Computed values

| Formula | Space group | Case | Method | Remark | Electron effective mass [electron masses] |
|---|---|---|---|---|---|
| MgHg2S3 | P3m1, No. 156 | - | r2SCAN+rVV10 | - | 0.08 |
| magnesium boron nitride (Mg3BN3) | P4/mmm, No. 123 | - | DFT (r2SCAN) | - | 0.30 |
| SrSc2(SeO3)4 | P-1, No. 2 | - | DFT (r2SCAN) | - | 3.20 |
| rhodium trifluoride (RhF3) | Pnma, No. 62 | - | DFT (r2SCAN) | - | 3.10 |
| BaBeBr4 | Pnna, No. 52 | - | r2SCAN+rVV10 | - | 1.30 |
| Cs2TlSc3F12 | R-3m | - | DFT (r2SCAN) | - | 5.50 |
| InSb3F18 | P-3c1 | - | r2SCAN+rVV10 | - | 0.76 |
| Tl5NpS5 | P-1, No. 2 | - | r2SCAN+rVV10 | - | 3.10 |
| Cs4NiAs2 | R-3m, No. 166 | - | r2SCAN+rVV10 | - | 2.90 |
| RbIF6 | R-3, No. 148 | - | DFT (r2SCAN) | - | 3.80 |
| LaHfNbO6 | P-31c, No. 163 | - | DFT (r2SCAN) | - | 5.70 |
| CuCdPdO4 | Imma, No. 74 | - | DFT (r2SCAN) | - | 0.46 |
| C4H4TlI3N2 | P-1, No. 2 | +0.75% strain applied along the [010] axis | r2SCAN+D3(BJ) | doubtful | 1.99 |
| MgMnBr4 | P2/m, No. 10 | - | r2SCAN+U+rVV10 | - | 2.00 |
| HoVO4 | I41/amd | - | r2SCAN+rVV10 | - | 1.21 |
| C12H20N14Ni | P-1 | - | r2SCAN+rVV10 | - | 1.80 |